DFT results

When Ga6N2P3As (Cm) is calculated with r²SCAN, the volume of the conventional unit cell (Z = 2) is 415.0 Å³ and the volume per atom is 17.29 Å³. We ran r2SCAN-L on AgAuNiSn (P3m1) and found that its volume of the conventional unit cell (4 atoms) is 72.41 Å³. When TaNbSn (I4mm) is calculated with SevenNet-l3i5 (machine-learned potential), the volume of the conventional unit cell (Z = 2) is 116.2 Å³. When CsO3Cl (R3m) is calculated with PBEsol, the volume of the conventional unit cell (hexagonal axes) is 289.3 Å³ and the number of atoms in the cell is 15. When V3W5 (P4/mmm) is calculated with PBEsol, the volume of the conventional unit cell is 116.6 Å³ and the number of atoms in the cell is 8. We ran r²SCAN on Ti2SiO6 (P-31m) and found that its volume of the conventional unit cell is 82.54 Å³ and its number of formula units Z is 1. We ran r2SCAN+D4 on YBiI6 (P312) and found that its volume of the conventional unit cell (16 atoms) is 702.4 Å³. When Mo2PtNi (Cmmm) is calculated with LDA, the volume of the conventional unit cell (8 atoms) is 109.6 Å³ and the volume per atom is 13.70 Å³. We ran PET-OMAD-S (machine-learned potential) on trigonal barium disilicide (P-3m1) and found that its volume of the conventional unit cell is 73.74 Å³ and its number of atoms in the cell is 3. We ran r²SCAN on SrMg3Ga (P4/nmm) and found that its volume of the conventional unit cell (10 atoms) is 255.8 Å³ and its volume per atom is 25.58 Å³. We ran non-SCC DFTB (tight binding) on low cristobalite (silica) and found that its volume of the conventional unit cell is 162.2 Å³, its number of formula units Z is 4 and its volume per atom is 13.52 Å³. We ran PBEsol on TaCuGe2 (P4/nmm) and found that its volume of the conventional unit cell (Z = 2) is 118.7 Å³. When K2RbScI6 (R3) is calculated with PBEsol, the volume of the conventional unit cell (hexagonal axes, Z = 3) is 1365 Å³. We ran r²SCAN on Y3Cu2 (Cmmm) and found that its volume of the conventional unit cell (Z = 2) is 242.0 Å³. We ran HSE06 on Zr2CoNiSi2 (C2/m) and found that its volume of the conventional unit cell (12 atoms) is 175.1 Å³ and its volume per atom is 14.59 Å³. We ran r²SCAN on Co2PtNiCu4 (P3m1) and found that its volume of the conventional unit cell is 95.70 Å³, its number of formula units Z is 1 and its volume per atom is 11.96 Å³. We ran r2SCAN+rVV10 on KSmGeSe4 (P21) and found that its volume of the conventional unit cell (Z = 2) is 399.3 Å³. When CeOSe (F-43m) is calculated with PBEsol, the volume of the conventional unit cell is 241.7 Å³ and the number of atoms in the cell is 12. We ran r²SCAN on La4PtAl (P21/m) and found that its volume of the conventional unit cell is 355.4 Å³ and its number of formula units Z is 2. We ran r2SCAN+rVV10 on LaY5Sb6 (C2/m) and found that its volume of the conventional unit cell is 730.3 Å³ and its number of formula units Z is 2. We ran r2SCAN+rVV10 on YSc2Sb (Cmcm) and found that its volume of the conventional unit cell is 405.6 Å³ and its number of atoms in the cell is 16. We ran PBEsol on ErCoZn (Imma) and found that its volume of the conventional unit cell (12 atoms) is 188.7 Å³ and its volume per atom is 15.73 Å³. We ran r²SCAN on HfTiCrIr (I4/mmm) (remark: doubtful) and found that its volume of the conventional unit cell (Z = 4) is 252.5 Å³. When FeIr2Ni (P-6m2) is calculated with SevenNet-l3i5 (machine-learned potential), the volume of the conventional unit cell (4 atoms) is 50.27 Å³. We ran PET-OMat-S (machine-learned potential) on Ti3Co3Ni2Al2 (C2/m) and found that its volume of the conventional unit cell is 255.1 Å³ and its number of atoms in the cell is 20. When Yb2Co3NiSi4 (C222) is calculated with PET-OMat-S (machine-learned potential), the volume of the conventional unit cell is 286.9 Å³ and the number of formula units Z is 2. We ran r²SCAN on CaAu2AlSi (I-4m2) and found that its volume of the conventional unit cell (10 atoms) is 196.6 Å³ and its volume per atom is 19.66 Å³. We ran PET-OMat-S (machine-learned potential) on Ti2AgIn (P4mm) and found that its volume of the conventional unit cell (Z = 1) is 74.08 Å³. We ran HSE06 on Zr2Pd2InBi (I-42d) and found that its volume of the conventional unit cell is 524.5 Å³, its number of formula units Z is 4 and its volume per atom is 21.85 Å³. We ran r²SCAN on TiS2 (Pnma) and found that its volume of the conventional unit cell is 193.4 Å³ and its number of formula units Z is 4. We ran r²SCAN on La2NiTiO6 (Fm-3m) (remark: not the ground state) and found that its volume of the conventional unit cell is 475.3 Å³, its number of atoms in the cell is 40 and its volume per atom is 11.88 Å³. When CsSnSe3 (P-1) is calculated with r²SCAN, the volume of the conventional unit cell is 364.0 Å³ and the number of formula units Z is 2.